First-principles data

Ti3VCN3(11-20) (space group No. 160), 7.4 Å thick layer
functional: DFT-HSE06
DOS within ~0.2 eV of EF: 0.304 states/eV per atom

WCu2Ni (space group Pmmm)
functional: DFT-PBEsol
DOS within ~0.2 eV of EF: 0.679 states/eV per atom
isotropic shear modulus μ (Hill approximation): 65.44 GPa
polycrystalline Young's modulus (Hill): 178.8 GPa
Drude ħω_p (rms average over x, y and z): 5.454 eV
bulk resistivity × MFP, directional mean: 8.226 10⁻¹⁶ Ω m²
ν_VRH: 0.366

Mg2Ni3Si (space group R-3m), -2% uniaxial strain along [0001]
functional: vdW-DF-C09
DOS within ~0.2 eV of EF: 0.366 states/eV per atom

Ca2HfSnPN3 (space group No. 6)
functional: DFT-r2SCAN
DOS within ~0.2 eV of EF: 0.022 states/eV per atom

In2SnBi2 (space group No. 12), under biaxial strain of +1% in the (100) plane, other dimensions fixed
functional: DFT-r2SCAN
remark: doubtful
DOS within ~0.2 eV of EF: 0.407 states/eV per atom

NbSb (space group P213)
functional: DFT-r2SCAN
DOS within ~0.2 eV of EF: 0.754 states/eV per atom

Ni2AgCu5 (space group No. 25)
functional: DFT-r2SCAN
DOS within ~0.2 eV of EF: 0.483 states/eV per atom

CuCo5 (space group No. 65), under biaxial strain of +2.25% in the (100) plane, other dimensions fixed
functional: DFT (LDA)
DOS within ~0.2 eV of EF: 1.176 states/eV per atom
near-EF spin polarization: -70.67 %
largest on-site spin moment: 1.665 μB

RuCd2 (space group No. 123), constrained to the RuIn2 lattice
functional: DFT-PBEsol
DOS within ~0.2 eV of EF: 0.833 states/eV per atom
Drude ħω_p (rms average over x, y and z): 5.036 eV
in-plane Drude plasma frequency: 5.084 eV
c-axis Drude plasma frequency: 4.938 eV
bulk resistivity × MFP, directional mean: 10.25 10⁻¹⁶ Ω m²
resistivity–mean free path product in the basal plane: 10.23 10⁻¹⁶ Ω m²

inverse Heusler Fe2CoSi (space group No. 216)
functional: GAM
DOS within ~0.2 eV of EF: 0.684 states/eV per atom
average electron speed at the Fermi level: 3.616 10⁵ m/s
near-EF spin polarization: -38.47 %
largest on-site spin moment: 2.803 μB

RuCo5 (space group P-62m)
functional: r2SCAN+rVV10
DOS within ~0.2 eV of EF: 0.927 states/eV per atom
near-EF spin polarization: -45.48 %
largest on-site spin moment: 1.931 μB

SrCuSb (space group No. 187)
functional: TM
DOS within ~0.2 eV of EF: 0.291 states/eV per atom
average electron speed at the Fermi level: 3.815 10⁵ m/s

Mo2RhNi (space group No. 47)
functional: TASK
DOS within ~0.2 eV of EF: 0.695 states/eV per atom
average electron speed at the Fermi level: 3.873 10⁵ m/s

hcp Ga
functional: AM05
DOS within ~0.2 eV of EF: 0.382 states/eV per atom
average electron speed at the Fermi level: 16.29 10⁵ m/s
Drude ħω_p (rms average over x, y and z): 12.79 eV
in-plane Drude plasma frequency: 12.72 eV
c-axis Drude plasma frequency: 12.92 eV
bulk resistivity × MFP, directional mean: 5.183 10⁻¹⁶ Ω m²

VReSe4 (space group No. 8), 2 GPa
functional: r2SCAN-L
DOS within ~0.2 eV of EF: 0.352 states/eV per atom

Ti4CuZn (space group P4/mmm), (110) surface, 6.2 Å film
functional: DFT-r2SCAN
DOS within ~0.2 eV of EF: 1.500 states/eV per atom